DFT results

VASP (PBE+U) run on Be–As center in Ga₂₆In₁₀N₃₆ (layer thickness 25 nm) finished: log10 of the internal quantum efficiency at 10 A/cm² = 1.95 %